First-principles data

With r²SCAN+rVV10 with HSE06 band edges, we obtain for a tungsten vacancy (VW) in tungstenite (tungsten disulphide) (P6_3/mmc) (at the allowed chemical potentials that minimize its formation energy) a formation energy at the VBM for charge state -2 of 5.51 eV, a formation energy at the VBM for charge state -3 of 7.10 eV and a formation energy at the VBM for charge state -4 of 8.87 eV.

Calculations on KBaInAs2 (C2/m) with r²SCAN+rVV10 yield a zz component of the K electric-field-gradient tensor in its principal axis system of -2.33 ×10²¹ V/m², an EFG asymmetry (K) of 0.18, a K quadrupolar coupling magnitude of 3.40 MHz, a highest NQR transition frequency for K of 1.71 MHz, a zz component of the Ba electric-field-gradient tensor in its principal axis system of 11.8 ×10²¹ V/m² and an EFG asymmetry (Ba) of 0.27.